PBEsol predicts that monoclinic Ta$_{17}$Zn$_{5}$ [P2/m, #10] has a V/N of 17 Å³/atom. r²SCAN+rVV10 with HSE06 band edges predicts that antimony on the germanium site (SbGe) in gamma-Sr$_{2}$GeSe$_{4}$ has a (+/0) defect level above the top of the valence band of 1.70 eV, a (+/0) defect level below the bottom of the conduction band of 1.00 eV, a (0/−) defect level above the top of the valence band of 1.95 eV and a (0/−) defect level below the bottom of the conduction band of 0.75 eV. r2SCAN predicts that orthorhombic TlIn$_{2}$F$_{7}$ [Cmmm, #65] has an electron effective mass m$_{n}$* (density of states) of 2.8 m0, a conduction band effective density of states N$_{c}$ at 300 K of 1.2e+20 cm^-3, an energy separation between the two lowest conduction bands of 1.55 eV, a hole effective mass of 4.9 m0, a DOS effective mass m*$_{DOS}$ (holes) of 5.8 m0 and a valence band effective density of states N$_{v}$ at 300 K of 3.5e+20 cm^-3. PBEsol gives Ga2Al2BAs5 [P1] (P1 order with 63% unlike pairs) (remark: doubtful: it relaxed to a cell whose proportions differ from the given one's by over 8%) a ΔE$_{f}$ of -0.2 eV/atom. r2SCAN predicts that HfCuGe [I4/mmm] has a Δa/a (%) per 1% ΔV/V of 0.34 and a percentage change in lattice constant c for a volume change of 1% of 0.33. r2SCAN predicts that orthorhombic NbNi$_{4}$B$_{2}$ [Cmmm, #65] has a CIE L* of 83, a redness (a*) of -1, a CIE b* of 6 and a colour coordinate C* (CIELAB) of 6. r2SCAN predicts that CdGaAlS4 [I-4] has a valence-band separation E$_{v1}$ − E$_{v2}$ of 0.00 eV. r2SCAN predicts that hexagonal Mg$_{2}$Ni$_{9}$Ga$_{8}$ [P6/mmm, #191] has a r2SCAN plasma frequency of 4.58 eV, a 300 K resistivity of 8-nm-wide square nanowires calculated with the r²SCAN functional of 11.7 μΩ cm, a r2SCAN electron-phonon resistivity at 77 K in the Ziman approximation of 1.29 μΩ cm, a Drude momentum relaxation time at T = 300 K calculated with r²SCAN of 26.4 fs, a r2SCAN phonon-limited TCR at 300 K of 0.366 % per K and a ratio of the resistivity along the least conductive direction to that along the most conductive of 6.19. HSE06 gives vacancy-assisted diffusion of substitutional gallium on aluminum sites in hexagonal AlN (aluminium nitride) [P6$_{3}$mc, #186] (wurtzite, triply negative) a migration barrier in the (0 0 1) plane of 2.22 eV and an energy of the highest saddle point for an impurity jump of 1.99 eV. r²SCAN with HSE06 band edges gives antisite zinc on the silver sublattice (ZnAg) in triclinic AgZn$_{3}$InS$_{5}$ [P1, #1] (Wyckoff 1a (0.5, 0.52, 0.6), at the chemical potential limit that most favors the defect) a formation energy (charge +1, Fermi level at VBM) of -1.08 eV, a formation energy (charge 0, Fermi level at VBM) of 1.29 eV and a formation energy (charge -1, Fermi level at VBM) of 3.91 eV. HSE06 predicts that manganese on the nickel site (MnNi) in tetragonal Ni$_{2}$InO$_{4}$ [I4$_{1}$/amd, #141] (1 of 8 replaced) has a total magnetization of the cell of 15 μB and a largest local spin magnetic moment μ$_{spin}$ of 2.818 μB. r²SCAN+rVV10 predicts that rhombohedral Sr$_{2}$PdGa [R3m, #160] (remark: metallic, and in good metals electrons carry most of the heat) has a B/G of 3.45, a v$_{l}$ of 2.69 km/s, a shear wave velocity of 1.23 km/s, a mean sound velocity v$_{m}$ of 1.39 km/s, a θ$_{Debye}$ of 128 K and a theoretical minimum κ$_{L}$ of 0.28 W/(m K). r²SCAN+rVV10 gives the CoB(210) (Pnma)/CuInS$_{2}$(110) (I$\bar{4}$2d) interface (remark: this method failed a lab check: work of separation) a separation work of 1.46 J m⁻². r2SCAN predicts that Ti4MoC4 [I4/m] has an EFG V$_{zz}$ (Ti) of 2.34 ×10²¹ V/m², a Ti-site field-gradient asymmetry parameter of 0.41, a Ti quadrupolar coupling magnitude of 14.0 MHz, a max. NQR freq. (Ti) of 2.94 MHz, an EFG V$_{zz}$ (Mo) of 20.3 ×10²¹ V/m² and a Mo-site field-gradient asymmetry parameter of 0.00. r2SCAN gives orthorhombic Pd$_{5}$Al [Pnma, #62] a rigidity modulus of 54.9 GPa, an E of 149 GPa, a Poisson ratio (ν) of 0.36, a mass density of 10.6 g/cc, a B of 178 GPa and an elastic anisotropy index Aᵁ of 0.85. r2SCAN predicts that orthorhombic Y$_{3}$Se$_{2}$S [Immm, #71] has a K$_{0}$ of 87 GPa.